{"formula": "Mg3HfTi2N6", "sg": "C2/m", "xc": "r2SCAN with spin–orbit coupling", "remark": "The undoped crystal's own electrons and holes change the coefficient by 10 μV/K or more up to 10¹⁹ per cm³ at 900 K, and the second set's often at heavier doping and lower temperature too. Those values hang on the gap, and on giving electrons and holes the same relaxation time. r2SCAN usually makes a gap too narrow. HSE06 gives these bands a gap of 1.49 eV", "thermoelectric power of the undoped crystal at 600 K with density-of-states scattering [μV/K]": -97, "thermoelectric power of the undoped crystal at 900 K with density-of-states scattering [μV/K]": -140}
{"formula": "Li3NbS4", "sg": "I-43m", "xc": "r2SCAN", "energy above hull (E_hull) [meV per atom]": 0.0, "cohesive energy Ec [eV/atom]": 4.23, "density ρ [g/cm^3]": 2.92, "measured": "Li3NbS4 (rock salt): density = 2.92 g/cm³ (powder, mechanochemically prepared, may contain amorphous phase, gas pycnometry)"}
{"formula": "Rb3Ge2TaO8", "sg": "P-3m1", "xc": "r2SCAN", "mn* parallel to the (001) plane [m_e]": 0.59}
{"formula": "titanite-type CaAlTaO5", "case": "(11-2)-oriented surface, O termination above O and CaAlO", "xc": "r2SCAN", "γ_surf [J/m^2]": 1.2}
{"formula": "MgSbTe2Br", "sg": "C2/m", "xc": "DSH", "computed band gap [eV]": 1.9}
{"formula": "Sr3Ni", "sg": "Cmcm", "xc": "r2SCAN+rVV10", "ħω_p [eV]": 1.97, "RMS Fermi velocity [×10⁵ m/s]": 3.33, "ρλ [×10⁻¹⁶ Ω m²]": 45.1, "ħω_p,min [eV]": 1.54, "largest principal value of ωp [eV]": 2.28, "figure of merit ρλ along the optimal transport axis [×10⁻¹⁶ Ω m²]": 35.4}
{"formula": "La4AsP2Te", "sg": "P2/m", "xc": "r2SCAN+rVV10", "ħω_p [eV]": 3.25, "RMS Fermi velocity [×10⁵ m/s]": 6.74, "ρλ [×10⁻¹⁶ Ω m²]": 31.5, "ħω_p,min [eV]": 3.15, "largest principal value of ωp [eV]": 3.39, "figure of merit ρλ along the optimal transport axis [×10⁻¹⁶ Ω m²]": 29.5}
{"formula": "monolayer TiS3 on TiC(100)", "xc": "r2SCAN+rVV10", "unrelaxed separation energy per unit area [J/m^2]": 0.511, "interfacial separation d_int [angstrom]": 3.088, "work function Φ of the contact [eV]": 4.621, "change in E_vac after adding the 2D layer [eV]": 0.341}
{"formula": "PtGaGe", "sg": "F-43m", "xc": "r2SCAN", "computed band gap [eV]": 0.0}
{"formula": "Ba2InSbS5", "sg": "Cmc21", "case": "holes in the valence band", "xc": "HSE06 with spin–orbit coupling", "peak relaxation-time-normalized power factor at 300 K [×10¹⁰ W/(m K² s)]": 10, "peak relaxation-time-normalized power factor at 600 K [×10¹⁰ W/(m K² s)]": 21, "peak relaxation-time-normalized power factor at 900 K [×10¹⁰ W/(m K² s)]": 28}
{"formula": "Sr2Fe2Ge2N", "sg": "C2/m", "xc": "r2SCAN", "Vzz(Sr) [×10²¹ V/m²]": -1.42, "EFG asymmetry (Sr)": 0.89, "size of the Sr NMR quadrupolar coupling CQ [MHz]": 10.5, "maximum strontium nuclear quadrupole resonance (NQR) frequency [MHz]": 1.63, "Vzz(Fe) [×10²¹ V/m²]": -4.04, "EFG asymmetry (Fe)": 0.04}
{"formula": "C24H32FeN8O4", "sg": "P-1", "xc": "HSE06", "computed direct band gap [eV]": 3.22}